Crystal & Symmetry & Method & Result \\
\hline
BaSr3Zr4O12 & Pm & r2SCAN meta-GGA & calculated band gap of the nonpolar reference structure 3.79 eV \\
Pd$_{4}$Cu$_{4}$Ag intermetallic & P-1 & r2SCAN meta-GGA & number of 4d electrons per palladium atom in filled states 9.5; band center ε_4d − E$_{F}$ of occupied Pd states -2.54 eV; number of 3d electrons per copper atom in filled states 9.8; band center ε_3d − E$_{F}$ of occupied Cu states -2.22 eV; number of 4d electrons per silver atom in filled states 9.8; band center ε_4d − E$_{F}$ of occupied Ag states -4.69 eV \\